Co2AlO4 (Imma)
functional: r2SCAN+U
cobalt phonon band centre: 289 cm^-1
aluminum phonon band centre: 427 cm^-1
oxygen phonon band centre: 524 cm^-1

NiScIO6 (P-31c)
functional: r²SCAN
electron effective mass for density of states calculations: 1.9 mₑ
electron effective density of states (Nc) at room temperature: 6.7e+19 per cm³
spacing of the two lowest conduction bands in the spin channel of the CBM: 0.32 eV
hole effective mass m_h*: 4.2 mₑ
density of states effective mass of holes: 9.9 mₑ
effective density of states at the valence band edge at room temperature: 7.8e+20 per cm³

Ba₂Au₂Zn intermetallic (C2/m), -0.8% (001) biaxial strain
functional: PBEsol
volume per atom: 28.5 Å^3/atom

Al₅Sb₃Te₃ (Pmm2)
functional: r2SCAN+rVV10
electron mass parallel to the a-axis: 0.28 mₑ
electron effective mass along c: 0.52 mₑ
m_e*[010]: 0.54 mₑ

a-Sb₂₂Te₇₈ (at.%)
functional: r2SCAN with HSE06's shift
remark: a learned potential made the glass
index of refraction at 1550 nm: 5.227

Na₂B₄N₅H (Pnma)
functional: r²SCAN
remark: with most of the surface rearranged
mean specific surface energy of the Wulff polyhedron: 0.66 J/m^2
surface area fraction of the dominant form on the equilibrium crystal shape: 57 %
equilibrium crystal shape (ECS) flatness: 2.03
elongation of the equilibrium morphology: 2.42
ECS sphericity: 0.71
E_f of a 5 nm nanoparticle: -0.931 eV/atom

P63/mmc Ti3Al(0001) on Pnma LaRhO3(110)
functional: r2SCAN+rVV10 with HSE06 band edges
remark: this method failed a lab check: a barrier's change between two metals on one substrate
n-type Schottky barrier: 0.29 eV
p-type Schottky barrier: 1.85 eV

scandium iridium selenide Sc₇Ir₂Se₂ (Imm2)
functional: r²SCAN
enthalpy of formation: -1.16 eV/atom

β-AgGaO₂
functional: r²SCAN
enthalpy of formation: -1.33 eV/atom

YbCd(OH)2Br2 (P3m1)
functional: r2SCAN+rVV10
(ρλ)_max (worst transport axis): 712 ×10⁻¹⁶ Ω m²
spin polarization P of the electric current: 75 %

LaMgAgAu intermetallic (F4̄3m)
functional: r²SCAN
Im ε_inter at ħω = 0.5 eV: 40
Im ε_inter at ħω = 0.75 eV: 32
Im ε_inter at ħω = 1 eV: 27
Im ε_inter at ħω = 1.25 eV: 23
Im ε_inter at ħω = 1.5 eV: 22
Im ε_inter at ħω = 2 eV: 8.4

ordered Zr₀.₂₅Ti₀.₇₅Sb (R3)
functional: r²SCAN
Im ε_inter at ħω = 3 eV: 16
Im ε_inter at ħω = 5 eV: 14